Calculated properties

When α-quartz-type FePO4 (P3121) is calculated with r2SCAN+U, the conventional cell volume (Z = 3) is 248.9 Å³. When NiPtSi2 (Pm) is calculated with DFT (r2SCAN), the conventional cell volume (Z = 4) is 216.3 Å³ and the volume per atom is 13.52 Å³. We ran r2SCAN+rVV10 on RuO4 (C2/c) and found that its conventional cell volume (20 atoms) is 284.1 Å³. We ran hybrid DFT (HSE06) on PdTe (Cmcm) and found that its conventional cell volume is 170.8 Å³ and its number of formula units Z is 4. We ran DFT (r2SCAN) on Zr2SiGeO8 (Pmma) and found that its conventional cell volume is 257.5 Å³ and its number of formula units Z is 2. When SnGa3Mn5Ti (R3m) is calculated with r2SCAN+rVV10, the conventional cell volume (hexagonal axes, Z = 3) is 451.8 Å³. When GaAg2Sr2 (C2/c) is calculated with DFT (r2SCAN), the conventional cell volume (Z = 4) is 530.7 Å³. We ran DFT (PBEsol) on FeN (I4/mmm) and found that its conventional cell volume (4 atoms) is 32.12 Å³. We ran DFT (r2SCAN) on Nb3WCrSiB2 (Fmm2) and found that its conventional cell volume (64 atoms) is 827.5 Å³ and its volume per atom is 12.93 Å³. We ran PET-OMat-S+D3(BJ) (machine-learned potential) on Sr4Te3 (R-3m) and found that its conventional cell volume (hexagonal axes, Z = 3) is 837.7 Å³. We ran DFT (LDA) on VSTe (P-6m2) (remark: doubtful) and found that its conventional cell volume is 115.7 Å³, its number of formula units Z is 2 and its volume per atom is 19.28 Å³. When Nb3Te2 (I4/mmm) is calculated with vdW-DF-cx, the conventional cell volume (Z = 2) is 219.4 Å³. We ran HSEsol on Al16Ba5S29 (P1) and found that its conventional cell volume (Z = 1) is 1154 Å³. We ran DFT (r2SCAN) on YbLaH2O4 (Pm) and found that its conventional cell volume (8 atoms) is 93.82 Å³ and its volume per atom is 11.73 Å³. We ran DFT (r2SCAN) on Au3Ag13 (Amm2) and found that its conventional cell volume is 554.2 Å³ and its number of formula units Z is 2. We ran PET-OMat-S (machine-learned potential) on Al2GaInP4 (Amm2) and found that its conventional cell volume is 354.8 Å³ and its number of atoms in the cell is 16. We ran BLYP on Ag2NiSi (I4/mmm) and found that its conventional cell volume (Z = 2) is 129.6 Å³. We ran DFT (PBEsol) on AlCuMg2Te4 (I-42m) and found that its conventional cell volume (16 atoms) is 479.2 Å³. When rutile HfO2 is calculated with DFT (PBEsol), the conventional cell volume is 73.98 Å³ and the number of formula units Z is 2. We ran DFT (r2SCAN) on K2CmF7 (C2/c) and found that its conventional cell volume is 592.0 Å³ and its number of atoms in the cell is 40. When InAgSe2 (I4/mcm) is calculated with DFT (LDA), the conventional cell volume is 345.7 Å³ and the number of atoms in the cell is 16. When Cu3Au-type Pt3Sc is calculated with optB88-vdW, the conventional cell volume (Z = 1) is 64.32 Å³. We ran DFT (r2SCAN) on Ag3SiCl2F6 (C2/m) and found that its conventional cell volume is 366.0 Å³ and its number of atoms in the cell is 24. When TaVSi4 (F222) is calculated with PET-OMat-S (machine-learned potential), the conventional cell volume is 333.1 Å³ and the number of atoms in the cell is 24. We ran MS-PBEl on IrCo2TiSi5 (P3m1) and found that its conventional cell volume is 126.1 Å³, its number of formula units Z is 1 and its volume per atom is 14.02 Å³. We ran DFT (PBEsol) on Au3Ba2 (R-3m) and found that its conventional cell volume (hexagonal axes) is 455.8 Å³ and its number of formula units Z is 3. When ZnLi2Se2 (P2/m) is calculated with r2SCAN+rVV10, the conventional cell volume is 187.8 Å³ and the number of atoms in the cell is 10. We ran PET-OMAD-S (machine-learned potential) on Ti5NbC6 (P-3m1) and found that its conventional cell volume (Z = 1) is 120.9 Å³. We ran PBE+D3(BJ) on GaInSSe (R3m) and found that its conventional cell volume (hexagonal axes) is 302.4 Å³ and its number of formula units Z is 3. When Al3CuDy (I4mm) is calculated with DFT (r2SCAN), the conventional cell volume is 179.4 Å³ and the number of formula units Z is 2. We ran r2SCAN+rVV10 on VK4P2S9 (Pna2_1) and found that its conventional cell volume (64 atoms) is 1647 Å³. We ran DFT (r2SCAN) on Hf2Te (C2/m) and found that its conventional cell volume (60 atoms) is 1580 Å³ and its volume per atom is 26.34 Å³.